{"formula": "Y6MgRu5", "sg": "Immm", "xc": "r²SCAN", "partial DOS of Y 4d states at EF per eV and Y atom": 0.47, "partial DOS of Ru 4d states at EF per eV and Ru atom": 0.47}
{"formula": "AuBa5Rh", "sg": "C2/c", "xc": "r²SCAN", "partial DOS of Ba 5d states at EF per eV and Ba atom": 0.52, "partial DOS of Rh 4d states at EF per eV and Rh atom": 0.090, "partial DOS of Au 5d states at EF per eV and Au atom": 0.017}
{"formula": "ordered RhGa0.5Al0.5", "sg": "Fm-3m", "xc": "r²SCAN", "partial DOS of Rh 4d states at EF per eV and Rh atom": 0.33, "partial DOS of Ga 4s states at EF per eV and Ga atom": 0.010, "partial DOS of Ga 4p states at EF per eV and Ga atom": 0.14, "partial DOS of Al 3p states at EF per eV and Al atom": 0.13}
{"formula": "Mg2ScSn", "sg": "P4/mmm", "xc": "r²SCAN", "partial DOS of Sc 3d states at EF per eV and Sc atom": 0.88, "partial DOS of Sn 5s states at EF per eV and Sn atom": 0.002, "partial DOS of Sn 5p states at EF per eV and Sn atom": 0.13}
{"formula": "Ga3SnSr2", "sg": "Fmmm", "xc": "r²SCAN", "partial DOS of Sr 4d states at EF per eV and Sr atom": 0.32, "partial DOS of Ga 4s states at EF per eV and Ga atom": 0.003, "partial DOS of Ga 4p states at EF per eV and Ga atom": 0.18, "partial DOS of Sn 5s states at EF per eV and Sn atom": 0.008, "partial DOS of Sn 5p states at EF per eV and Sn atom": 0.18}
{"formula": "Sr3Pt2Sn4", "sg": "C2/m", "xc": "r²SCAN", "partial DOS of Sr 4d states at EF per eV and Sr atom": 0.42, "partial DOS of Pt 5d states at EF per eV and Pt atom": 0.27, "partial DOS of Sn 5s states at EF per eV and Sn atom": 0.037, "partial DOS of Sn 5p states at EF per eV and Sn atom": 0.43}
{"formula": "ZnF3", "sg": "R-3c", "xc": "r²SCAN", "partial DOS of Zn 3d states at EF per eV and Zn atom": 0.24, "partial DOS of F 2p states at EF per eV and F atom": 0.28}
{"formula": "BaGa3PdPt", "sg": "Cmcm", "xc": "r²SCAN", "partial DOS of Ba 5d states at EF per eV and Ba atom": 0.62, "partial DOS of Pd 4d states at EF per eV and Pd atom": 0.19, "partial DOS of Pt 5d states at EF per eV and Pt atom": 0.22, "partial DOS of Ga 4s states at EF per eV and Ga atom": 0.044, "partial DOS of Ga 4p states at EF per eV and Ga atom": 0.42}
{"formula": "CaCu4In", "sg": "F-43m", "xc": "r²SCAN", "partial DOS of Ca 3d states at EF per eV and Ca atom": 0.33, "partial DOS of Cu 3d states at EF per eV and Cu atom": 0.12, "partial DOS of In 5s states at EF per eV and In atom": 0.037, "partial DOS of In 5p states at EF per eV and In atom": 1.02}
{"formula": "DyP2Ru2", "sg": "I4/mmm", "xc": "r²SCAN", "partial DOS of Dy 5d states at EF per eV and Dy atom": 0.42, "partial DOS of Ru 4d states at EF per eV and Ru atom": 0.46, "partial DOS of P 3p states at EF per eV and P atom": 0.13}
{"formula": "MnNi4Ga3", "sg": "R-3m", "xc": "r²SCAN", "partial DOS of Mn 3d states at EF per eV and Mn atom": 0.32, "partial DOS of Ni 3d states at EF per eV and Ni atom": 0.51, "partial DOS of Ga 4s states at EF per eV and Ga atom": 0.048, "partial DOS of Ga 4p states at EF per eV and Ga atom": 0.24}
{"formula": "NiRh2Zn8", "sg": "Immm", "xc": "r²SCAN", "partial DOS of Ni 3d states at EF per eV and Ni atom": 0.46, "partial DOS of Rh 4d states at EF per eV and Rh atom": 0.44, "partial DOS of Zn 3d states at EF per eV and Zn atom": 0.008}